Computed values

Task: estimate the r2SCAN result for the vanadium iodide VI2 in Pnnm.
Answer: maximum on-site magnetic moment 2.68 μ_B, volume magnetization μ0M 0.37 T and ferromagnetic stabilization energy relative to the lowest competing magnetic order 5 meV per magnetic atom

Q: What does SCAN give for the (11-20) face of ordered HgSe0.5Te0.5 in P3m1 (thickness t = 4.6 Å)?
A: The surface electron affinity is 3.93 eV.

Task: estimate the PBEsol result for the sodium thallium selenide NaTlSe2 in R-3m.
Answer: lowest ω_opt(Γ) (< 0 if imaginary) 53.05 1/cm

Task: estimate the PBEsol result for carbon incorporated on the nitrogen sublattice (CN) (next to 1 Hf and 5 Ti) in ordered Hf0.5Ti1.5N in Amm2 (1/8 substitution).
Answer: mean density of states in a window of roughly ±0.4 eV centred on EF 0.514 states/eV per atom

Task: estimate the PBE result for the zinc tin sulfide ZnSn3S4 in R-3m.
Answer: formation energy per atom -0.38 eV/atom

Task: estimate the PBEsol result for CuPt-ordered In2AsSb in R3m (+1.5% biaxial strain in the (10-10) plane, other dimensions held).
Answer: ΔE vs. the undeformed cell 4.748 meV/atom and mean in-plane normal stress in the tension-positive convention 1.584 GPa

Task: estimate the HSE06 result for Be3H4F2 in C2.
Answer: formation energy per atom -1.13 eV/atom

Q: What does r2SCAN+U+rVV10 give for CaCoSi2O6 in C2/c?
A: The net magnetic moment μ is 0.00 μB/atom.